DFT results

## ScNiIn2 (Cmcm)
r²SCAN results
CIELAB lightness L*: 75
CIELAB red-green coordinate a*: 2
CIELAB b* (+ yellow, − blue): 3
C*ab: 4

## Ir(111) on a ScB2(10−11) substrate
r²SCAN+rVV10 results
remark: this method failed its lab check
W_sep: 4.34 J/m²
min(W_sep, 2γ_metal): 4.34 J/m²
contact angle θ: 61 degrees

## amorphous Dy0.8Hf0.2O1.6 on monolayer WSe2
r²SCAN results
remark: a learned potential made the glass; this method failed its lab check
mass density of the insulator: 8.537 g cm⁻³
optical permittivity of the dielectric: 3.921

## C18H18Cl2N2O2 (P-1)
r²SCAN+rVV10 results
⟨q_Bader⟩(C): 0.10 e
⟨q_Bader⟩(H): 0.20 e
⟨q_Bader⟩(O): -1.23 e
⟨q_Bader⟩(N): -1.20 e
⟨q_Bader⟩(Cl): -0.29 e

## amorphous Zn20Sn20O60 (at.%), P_{Sn}, average over sites
HSE06 results
remark: this method failed its lab check; a learned potential made the glass; often metastable; the carrier often lies away from the defect
charge-state transition level (1+/1-) referenced to the VBM: 3.07 eV
charge-state transition level (1+/1-) under the CBM: -0.61 eV

## BaMgSi (Pnma)
HSE06 with spin–orbit coupling results
intrinsic electron or hole concentration at 300 K: 2.1e+16 cm^-3
intrinsic electron or hole concentration at 600 K: 2.1e+18 cm^-3
intrinsic electron or hole concentration at 900 K: 1.3e+19 cm^-3

## (001) Mn3Co2 surface (C2/c), film thickness 5.8 Å
optPBE-vdW results
remark: doubtful
E_vac − EF: 4.72 eV

## RbCo2RhCl8 (R-3)
r²SCAN+U+rVV10 results
calculated VBM–CBM gap: 1.89 eV

## Ba3Fe2Ta6O21 (C2/c)
r²SCAN+U results
net magnetization: 0.00 μ_B/atom

## FeMn (Pm-3m)
GW (G0W0@PBE) results
density of states N(E) averaged over approximately EF ± 0.2 eV: 1.071 states/eV per atom
spin polarization ratio near the Fermi energy: 62.92 %

## BaPd4Si2 (P4_2/mnm)
r²SCAN results
ρλ along the worst axis: 16.4 ×10⁻¹⁶ Ω m²

## SrGe0.25Mo0.75O3 (P4/mmm), substitutionally disordered alloy
r²SCAN+U results
heat of mixing: -14.5 meV per atom
regular-solution coefficient of the mixing energy: -0.386 eV per shared site
net spin moment ms: 0.00 μ_B/atom
mass density: 6.03 g cm⁻³
volume expansion relative to Vegard's rule: 0.2 %

## Ca5P8 (C2/m), T = 300 K
r²SCAN results
lattice thermal conductivity κL: 5.0 W m-1 K-1
κL (isotopically pure): 5.1 W m-1 K-1
κL at 100 nm grain size: 3.5 W m-1 K-1
lattice thermal diffusivity: 3.1 mm²/s
volumetric specific heat at constant volume: 1.63 MJ/(m³ K)
anharmonic linewidth/frequency (heat-capacity-weighted, %): 1.2

## BaWO4(001) (I4_1/a) on an InGaAs2(001) (P-4m2) [zincblende (100)] substrate
r²SCAN+rVV10 results
W_sep: 0.722 J/m²
shortest nearest-neighbor distance across the interface: 2.11 Å
interfacial dipole shift: -1.22 eV

## Sr3CaO4 (Pm-3m), N substituting for O (next to 6 Sr), 1 in 16
N12 results
remark: doubtful: it includes the strain energy of another functional's geometry
substitution energy E_sub: 5.93 eV

## Ba2AuZn3Al4 (P-4m2)
r²SCAN results
CIELAB lightness L*: 79
CIELAB red-green coordinate a*: 0.00
CIELAB b* (+ yellow, − blue): 2
C*ab: 2